Simulation summary

crystal, symmetry, case, method, remark, most favorable charge state for all E_F from VBM to CBM [e]
diamond-cubic Ge, "Fd-3m, cubic", complex formed by a substitutional indium impurity and a substitutional boron impurity (InGe–BGe), hybrid DFT (HSE06), shallow levels aren't counted, -2
ZB GaAs, -, complex formed by selenium replacing arsenic and antisite arsenic on the gallium sublattice (SeAs–AsGa), hybrid DFT (HSE06), shallow levels aren't counted, 1